At the r2SCAN+U level, MnTiO₄ in P2₁/c (T = 300 K) shows a frequency ω at which the normalized cumulative κL reaches 50% of 113 1/cm and a frequency ω at which the normalized cumulative κL reaches 90% of 285 1/cm.
At the r2SCAN+rVV10 with HSE06 band edges level, the P6/mmm YSi₂ (10-10)/Fm-3m NdN (100) interface (remark: this method failed a lab check: a barrier's change between two metals on one substrate; 4f levels left out) shows an electron barrier height of -0.26 eV and a hole barrier height of 0.76 eV.
According to r²SCAN, HoOs2Si2 in I4/mmm has an absorption cross section per unit volume of a small sphere in water from 400 to 700 nm of 19 μm²/μm³ and an absorption cross section per unit volume of a small sphere in water from 700 to 1350 nm of 8.3 μm²/μm³.
At the r²SCAN level, Sc₄Ni₂Sn₅ in P2/m shows a plasma frequency of 4.00 eV, a Fermi velocity vF (rms) of 4.99 ×10⁵ m/s, a ρ·λ of 16.3 ×10⁻¹⁶ Ω m², a smallest principal plasma frequency of 3.26 eV, a max. plasma freq. of 5.12 eV and a ρλ along the most favorable axis of 10.2 ×10⁻¹⁶ Ω m².
At the HSE06+SOC level, holes in Cu3PSe4 in I-42m shows a peak thermoelectric power factor per relaxation time at 300 K for a thermopower magnitude of 100 μV/K or more of 10 ×10¹⁰ W/(m K² s).
According to r²SCAN, Zr₃CoRu₂ in P4/mmm has an unscreened intraband plasma energy of 4.35 eV, a minimum unscreened ħω_p over polarizations of 4.13 eV, a lowest plasmon excitation energy of 12.98 eV, a total solar absorptance of an opaque surface of 46 %, a T_lum (film thickness 10 nm) of 21 % and a spectral width of the hyperbolic regime of 0.00 eV.
According to r2SCAN+SOC, YNi₁₁Si in C2/m has an orbital moment μL of Y for b-axis magnetisation of -0.002 μ_B.
According to r2SCAN+rVV10, La₃SbPO in P2₁/m has an electric field gradient Vzz at O of 0.35 ×10²¹ V/m², an electric field gradient asymmetry η at the oxygen nucleus of 0.41, a modulus of the oxygen nuclear quadrupole coupling e²Qq/h of 0.216 MHz and a highest NQR transition frequency for O of 0.063 MHz.
At the GGA-PBEsol level, the (100) face of Ag₂In₂Sn in P4/mbm (4.1 Å thin film) (remark: doubtful) shows a DOS within ~0.2 eV of EF of 0.565 states/eV per atom.
At the r2SCAN+SOC level, Ga₂GeSe in I-42d (remark: The undoped crystal's own electrons and holes change the coefficient by 10 μV/K or more up to 10¹⁸ per cm³ at 900 K, and the second set's often at heavier doping and lower temperature too. Those values hang on the gap, and on giving electrons and holes the same relaxation time. r2SCAN usually makes a gap too narrow. HSE06 gives these bands a gap of 1.14 eV) shows an undoped conductivity σ divided by scattering time τ at 600 K of 0.0029 ×10¹⁸ per Ω m s and an undoped conductivity σ divided by scattering time τ at 900 K of 0.063 ×10¹⁸ per Ω m s.
According to r2SCAN with HSE06 band edges, S at the O position in GaGeO₃ in P-31m (growth conditions most conducive to defect formation) (remark: further charges may be stable) has a formation energy (EF = Eg/2) of 1.12 eV.
According to GGA-PBEsol, Mg2TaPt3 in P4/mmm has a ρ(300 K) of 9.2 μΩ-cm.